r2SCAN+rVV10 gives Br3 I4 S1 Sc3 (P3m1, no. 156) an average Sc Bader charge of 1.85 e, an average S Bader charge of -1.16 e, an average I Bader charge of -0.60 e and an average Br Bader charge of -0.66 e.